1. orthorhombic SrBiO₂I (Cmcm, #63): r²SCAN+rVV10 density ρ 6.64 g cm⁻³, E_compound − E_competing phases -102 meV atom⁻¹, cohesive energy of the solid 4.36 eV per atom
2. Sc₂InC MAX phase: DFT-r2SCAN density ρ 4.85 g cm⁻³, E_compound − E_competing phases 4 meV atom⁻¹, cohesive energy of the solid 5.20 eV per atom, density of states at the Fermi energy 0.26 per eV per atom
3. Gd6C2O5 (C2/m): DFT-PBE density ρ 8.01 g cm⁻³, E_compound − E_competing phases 42 meV atom⁻¹, cohesive energy of the solid 6.41 eV per atom, density of states at the Fermi energy 0.03 per eV per atom
4. Zr3AlC (Cmcm): DFT-r2SCAN density ρ 5.70 g cm⁻³, E_compound − E_competing phases 2 meV atom⁻¹, cohesive energy of the solid 6.34 eV per atom, density of states at the Fermi energy 0.67 per eV per atom
5. ErCuGe (P63mc): DFT-r2SCAN density ρ 9.24 g cm⁻³, E_compound − E_competing phases -59 meV atom⁻¹, density of states at the Fermi energy 0.12 per eV per atom
6. trigonal Y₃AsS₂ (P3̄m1, #164): DFT-PBEsol density ρ 5.23 g cm⁻³, density of states at the Fermi energy 0.35 per eV per atom
7. Sr3Al2As3P (C2): r²SCAN+rVV10 density ρ 4.04 g cm⁻³, E_compound − E_competing phases -7 meV atom⁻¹, cohesive energy of the solid 4.08 eV per atom
8. rhombohedral Li₂NiMn₃O₈ (R3̄m, #166): DFT-r2SCAN density ρ 4.49 g cm⁻³, E_compound − E_competing phases 17 meV atom⁻¹, cohesive energy of the solid 4.91 eV per atom
9. tetragonal NaInTe₂ (I4̄2d, #122): r²SCAN+rVV10 density ρ 4.39 g cm⁻³, E_compound − E_competing phases 23 meV atom⁻¹, cohesive energy of the solid 2.90 eV per atom
10. CdPbSe2 (P-4m2): DFT-PBEsol density ρ 5.952 g cm⁻³, average nearest-neighbor distance ⟨dNN⟩ 2.727 Å, cell parameter a 4.491 Å, lattice constant c 6.605 Å, mean distance d_avg of the 4 nearest atoms from the Pb site 2.925 Å
11. orthorhombic La₂MnAs₂Se (Pmmn, #59): DFT-r2SCAN density ρ 5.79 g cm⁻³, cohesive energy of the solid 4.80 eV per atom
12. Sr4Ni11O25 (P-1): r²SCAN+rVV10 density ρ 4.81 g cm⁻³, cohesive energy of the solid 4.79 eV per atom
13. tetragonal LiCa₂C₃H (P4/mbm, #127): DFT-PBE density ρ 2.36 g cm⁻³, E_compound − E_competing phases -119 meV atom⁻¹, cohesive energy of the solid 4.73 eV per atom
14. HIO (Pnma): r²SCAN+D4 density ρ 3.71 g cm⁻³
15. orthorhombic Ra₂ZnAs₂ (Ibam, #72): r²SCAN+rVV10 density ρ 6.85 g cm⁻³, E_compound − E_competing phases -56 meV atom⁻¹, cohesive energy of the solid 3.28 eV per atom
16. tetragonal LaOsB (P4/nmm, #129): DFT-PBE density ρ 8.75 g cm⁻³, E_compound − E_competing phases 121 meV atom⁻¹, cohesive energy of the solid 6.55 eV per atom, density of states at the Fermi energy 1.06 per eV per atom